Calculated properties

With r²SCAN with spin–orbit coupling, we obtain for C36H22F10 (P-1) a valence spin splitting of 0.00 meV, a valence spin splitting coefficient α of 0.00 eV Å, a conduction spin splitting of 0.00 meV and a conduction spin splitting coefficient α of 0.00 eV Å. Calculations on CaSnTeO6 (No. 149) (for T = 300 K) with r2SCAN yield a lattice thermal conductivity (a) of 13 W/(m K), a lattice thermal conductivity (b) of 13 W/(m K) and a lattice thermal conductivity (c) of 5.2 W/(m K). As measured, LaPb2 (phase not stated) has a formation enthalpy of -180.8 kJ/mol (direct isoperibol calorimetry). With GAM, we obtain for LaPb2 (No. 141) an energy of formation of 0.0 eV per atom. With r2SCAN, we obtain for Hg2MnTe3 (P3m1) a mean spins with what they induce (Mn) of 4.91 μB. With r2SCAN, we obtain for elpasolite-type Cs2AgInF6 an energy above hull of 0.0 meV/atom, a cohesive energy of 3.83 eV/atom and a density of 5.39 g/cm³. Calculations on CrB-type ThCo with PBEsol with spin–orbit coupling yield a resistivity rise at 300 K of 0.35 % per K, a resistivity at 77 K of 3.6 μΩ cm, a resistivity of 8nm wire along best of three axes at 300 K of 24 μΩ cm, a current weighted mean free path at 300 K of 6.5 nm, a Drude lifetime at 300 K of 11 fs and an electronic thermal conductivity by Wiedemann Franz at 300 K of 40 W/(m K). Calculations on the (10-11) facet of V2CAs MAX phase with r2SCAN yield a surface energy of 1.8 J/m². With HSE06, we obtain for a B_Si-V_O pair in hafnium silicate (No. 141) a binding energy (positive if they attract) (B_Si(0) + v_O(+2) → B_Si–v_O(+2)) of 1.99 eV, a binding energy (positive if they attract) (B_Si(-1) + v_O(+2) → B_Si–v_O(+1)) of 3.00 eV, a binding energy (positive if they attract) (B_Si(-1) + v_O(+1) → B_Si–v_O(0)) of 1.76 eV and a binding energy (positive if they attract) (B_Si(-1) + v_O(0) → B_Si–v_O(-1)) of -0.81 eV. With r²SCAN with HSE06's shift, we obtain for Ge29Te6Se65 glass (remark: a learned potential made the glass; this method failed a lab check: Tauc gap, between like materials) a computed Tauc gap of 1.423 eV. With r²SCAN with spin–orbit coupling, we obtain for free carriers (electrons) in NiSi3P4 (No. 121) (remark: The undoped crystal's own electrons and holes change the coefficient by 10 μV/K or more up to 10¹⁹ per cm³ at 600 K and up to 10²⁰ at 900 K, and the second set's often at heavier doping and lower temperature too. Those values hang on the gap, and on giving electrons and holes the same relaxation time. r2SCAN usually makes a gap too narrow. HSE06 gives these bands a gap of 0.90 eV) a Seebeck coefficient at 300 K (doping 1e+18 per cm³) of -517 μV/K, a Seebeck coefficient at 300 K (doping 1e+19 per cm³) of -322 μV/K, a Seebeck coefficient at 300 K (doping 1e+20 per cm³) of -151 μV/K and a Seebeck coefficient at 300 K (doping 1e+21 per cm³) of -52 μV/K. Calculations on USnS4 (No. 12) with r²SCAN+rVV10 yield a mean Bader basin volume (U) of 17.9 Å³, a mean Bader basin volume (Sn) of 21.6 Å³ and a mean Bader basin volume (S) of 29.1 Å³. Calculations on YHfCu4 (No. 123) with r2SCAN yield an energy of formation of -0.1 eV per atom.